compound; symmetry; theory; result; experiment
samarium chromate(V) (SmCrO4); I4122; r2SCAN+U and HSE06; "strongest infrared line 747 cm-1; strongest infrared line's intensity 2123 km/mol; total infrared intensity 5849 km/mol; highest polar longitudinal frequency 943 cm-1"; -
CoPd2Pt2; I4/mmm; r²SCAN; volume 14.4 Å³/atom; -
NdB6; Pm-3m; GGA-PBE; "elastic constant C33 462 GPa; elastic constant C44 66.5 GPa; elastic constant C66 66.5 GPa"; C44 = 59 GPa (single crystal, 200 K, ultrasonic)
LiMgIn; P63/mmc; G₀W₀@r2SCAN; "lifetime of electrons at 2 eV by G0W0 7.6 fs; inelastic mean free path of electrons at 2 eV by G0W0 7.4 nm; inelastic mean free path of electrons at 5 eV by G0W0 1.9 nm; lifetime of holes at 2 eV by G0W0 5.9 fs; inelastic mean free path of holes at 2 eV by G0W0 5.1 nm"; -